DFT (LDA) run on NbCo₄Pt (#216) finished: elastic stiffness constant C44 = 119.5 GPa, largest local magnetic moment (spin contribution) = 0.922 Bohr magnetons, magnetocrystalline anisotropy energy E_MCA (positive favors an easy axis) = 0.000 meV/atom, magnetocrystalline anisotropy energy density (positive for an easy axis) = 0.000 MJ/m³, orbital moment m_orb of the most strongly magnetic element = 0.039 Bohr magnetons, Hill-averaged Poisson ratio = 0.308
DFT (r2SCAN) run on Fe₃Co₂Al₃ (#160) finished: formation energy per atom = -0.3 eV atom⁻¹